Simulation summary

1. CaSc2AlO in P4/mmm: DFT-r2SCAN density of electronic states at εF 0.49 per eV per atom
2. Ag5InF8 in C2/m, electrons: HSE06 + spin-orbit coupling Seebeck coefficient at 600 K and a carrier concentration of 1e+18 cm⁻³ -492 μV/K, Seebeck coefficient at 600 K and a carrier concentration of 1e+19 cm⁻³ -296 μV/K, Seebeck coefficient at 600 K and a carrier concentration of 1e+20 cm⁻³ -123 μV/K
3. MgZn3S4 in Pm: DFT-r2SCAN (remark: signs depend on the cell's orientation) e11 component of the piezoelectric stress tensor -0.28 C m⁻², e12 component of the piezoelectric stress tensor 0.17 C m⁻², e13 component of the piezoelectric stress tensor 0.18 C m⁻², e15 component of the piezoelectric stress tensor 0.00 C m⁻², e24 component of the piezoelectric stress tensor 0.10 C m⁻², e26 component of the piezoelectric stress tensor 0.15 C m⁻²
4. NaSn(CO3)(PO4) in P21/m: r2SCAN + spin-orbit coupling VB spin splitting 0.00 meV, spin-splitting parameter α of the valence band 0.00 eV Å, spin-splitting energy ΔE (CB) 0.00 meV, linear spin-splitting coefficient of the conduction band 0.00 eV Å
5. ScZrOs2 intermetallic in Fm-3m: DFT-r2SCAN electrical resistivity at 300 K 5 uOhm cm
6. barium indium antimonide (Ba3In2Sb4) in C2/m: r2SCAN+rVV10 calculated E_gap 0.0 eV
7. tetragonal cesium superoxide in I4/mmm: WC (remark: doubtful: the average over energy may be far from the value at the Fermi level itself, and can even change the other way) electronic density of states near the Fermi level (within about 0.2 eV) 2.274 states/eV per atom
8. cerium plutonium nitride (Ce4PuN5) in I4/mmm: DFT-r2SCAN magnetic moment per atom 0.8 μ_B/atom